| Formula | Symmetry | Method | Absorption of a small sphere in water (400 to 700 nm) [μm²/μm³] | Absorption of a small sphere in water (700 to 1350 nm) [μm²/μm³] |
|---|---|---|---|---|
| BaYbZn₂Sn₂ intermetallic | P-3m1 | r²SCAN | 15 | 5.2 |